At the r2SCAN+D3(BJ) level, C34H20F4O2 [P-1, no. 2] (at 4.5 GPa) (remark: doubtful) shows a hole mass (harmonic mean over directions) of 1.440 m_e.

According to GLLB-SC, Ba2S2Se2Sn [P2_1/m, no. 11] (remark: doubtful) has a hole mass (harmonic mean over directions) of 0.550 m_e.

At the DFT-PBEsol level, Li2Sc2Se3Te [C2] (remark: doubtful) shows a hole mass (harmonic mean over directions) of 2.565 m_e.

At the DFT (LDA) level, BeCuAgGeS4 [I-4] shows a hole mass (harmonic mean over directions) of 0.290 m_e.

At the GLLB-SC level, O3PbTi [Amm2, no. 38] shows a hole mass (harmonic mean over directions) of 0.554 m_e.

According to DFT-r2SCAN, Au2GeSe4Zn [Pmn2_1, no. 31] has a hole mass (harmonic mean over directions) of 0.626 m_e.

According to rVV10, B2F2PbS3 [P31m, no. 157] (remark: doubtful) has a hole mass (harmonic mean over directions) of 1.264 m_e.

At the PBEsol+D4 level, SrSbBiO6 [P312] shows a hole mass (harmonic mean over directions) of 3.578 m_e.